DFT results

Crystal	Symmetry	Case	Theory	Remark	Result	experimental value
MgCo4Ga5	P4/mmm	-	DFT-r2SCAN	-	principal component of the electric field gradient at the magnesium site 0.30 ×10²¹ V/m²; (Vxx − Vyy)/Vzz at the Mg site 0.00; modulus of the magnesium nuclear quadrupole coupling e²Qq/h 1.46 MHz; highest Mg NQR frequency 0.437 MHz	-
Sr2RhGe	R3m	-	DFT-r2SCAN	-	relative spread of the superconducting gap over the Fermi surface (r2SCAN, with any SOC correction) 166 %; London magnetic penetration depth of the defect-free crystal (r2SCAN plus any SOC correction) 59 nm; ξ_clean (r²SCAN, incl. spin-orbit coupling correction, if any) 718 nm; λ × mean-squared phonon energy from r2SCAN (SOC correction included, if any) 78 meV²; logarithmic average phonon frequency ω_log in r2SCAN, including any spin-orbit correction 9.7 meV	-
Ti4MoIr5	P4/mmm	-	MS0	doubtful: it includes the strain energy of another functional's geometry	formation energy per atom -0.8 eV atom⁻¹	-
Zn6S3Se2Te	P3m1	-	HISS	-	atomic volume 22 Å³/atom	-
ScCuRhSi2	F222	-	RPA@r²SCAN	-	formation energy referenced to the I4/mmm phases of ScRh2Si2 and ScCu2Si2 54.90 meV/atom	-
Cu2FeSnS4	I-42m	at 300 K	DFT-r2SCAN	-	force from third-order IFCs as % of that from second-order IFCs at classical thermal displacements 22; four-phonon percentage of the total scattering rate of heat-carrying phonons 17; percentage contribution of tunneling to thermal conductivity 2	-
CaAl2O4	P63	-	DFT-r2SCAN	-	distance to the convex hull 20 meV/atom; atomization energy per atom 6.25 eV atom⁻¹; density 2.94 g/cm³	CaAl2O4 (monoclinic, P21/c): density = 2.89 g/cm³
SeO2	Cc	-	r²SCAN and r²SCAN+rVV10	-	εs 9	-
Li2Tl3Br5	Immm	-	DFT-HSE06	-	calculated minimum direct band gap 3.33 eV; calculated electronic band gap Eg with SOC included 2.66 eV; calculated lowest direct energy gap with spin–orbit effects 2.79 eV	-
Cd2Zn3S3Se2	Imm2	biaxially strained by +1% in the (010) plane	DFT-r2SCAN	-	atomic volume 23 Å³/atom	-
In3S4	Fd-3m	-	DFT-r2SCAN	-	B0 61 GPa	-
Aurivillius-phase SrBi2Ta2O9	Cmc21	Ta vacancy	DD-RSH-CAM	-	donor level (0/+) above Ev 0.78 eV; donor ionization energy (0/+) 3.76 eV; acceptor ionization energy (-/0) 1.67 eV; acceptor level (-/0) below Ec 2.88 eV; double acceptor level (2-/-) above Ev 2.21 eV; double acceptor level (2-/-) below Ec 2.34 eV	-
Mo3Ru2	R-3m	-	DFT-r2SCAN	-	density of electronic states g(E) within roughly 0.2 eV on either side of the Fermi level 0.778 states/eV per atom	-
Y3RuO	Pnma	-	DFT-r2SCAN	-	magnetization M 0.0 μB per atom	-
KPt2S3	R-3m	substitutional Br impurity at the S site	DFT-HSE06	-	donor level (0/+) above Ev 1.19 eV; donor ionization energy (0/+) 0.92 eV; acceptor ionization energy (-/0) 1.83 eV; acceptor level (-/0) below Ec 0.29 eV	-
Ca3Y2UN6	C2/m	-	DFT-r2SCAN	-	distance to the convex hull 0.0 meV/atom; atomization energy per atom 5.73 eV atom⁻¹; density 5.81 g/cm³; formation energy E_f calculated with spin–orbit coupling (SOC) -1.695 eV atom⁻¹	-
Nb3MoC2N2	Pmm2	-	mBEEF	doubtful: it includes the strain energy of another functional's geometry	formation energy per atom -0.6 eV atom⁻¹	-
TiTa3Al2C2	P3m1	-	DFT-r2SCAN	-	ρλ along the worst axis 50.1 ×10⁻¹⁶ Ω m²	-
Ba4Ga2O	P21/m	neutral Ga vacancy (6-fold site), 28-atom cell, from the pure elements	r²SCAN+SOC	doubtful: it includes the strain energy of another functional's geometry	ΔEf 1.2 eV	-
SrMgZn2F8	Cmmm	+2.4% biaxial strain in the (001) plane, other dimensions held	DFT-PBEsol	-	E_strained − E_unstrained 8.221 meV/atom; half-trace of the in-plane stress tensor (compression negative) 3.926 GPa	-
CsIn3	I-4m2	-	DFT-r2SCAN	-	distance to the convex hull 0.0 meV/atom; atomization energy per atom 2.25 eV atom⁻¹; density 5.53 g/cm³	-
cubic CeO2(110) on cubic KTaO3(110)	-	-	r²SCAN+rVV10	-	work of interfacial separation 1.23 J/m^2; shortest nearest-neighbour distance across the interface 2.40 Å; interface dipole -0.18 eV	-
orthorhombic Fe3B	-	-	DFT-r2SCAN	-	atomic volume 10 Å³/atom	-
Ga3B3As4Bi2	P3m1	uniaxial [11-20] strain of +4.5%, laterally clamped	DFT-r2SCAN	-	E_strained − E_unstrained 18.24 meV/atom; σ (uniaxial, tension positive) 6.095 GPa	-